Simulation summary

At the PBEsol+DMFT level, Ca2CuF8 in C2/m, no. 12 ((010) biaxial strain, ε = +2%) shows a Sommerfeld coefficient of 45.71 mJ/(mol K²).
At the PBEsol+DMFT level, Nd2CuO4 (neodymium cuprate) in I4/mmm, no. 139 (at 4.5 GPa) shows a Sommerfeld coefficient of 3.010 mJ/(mol K²).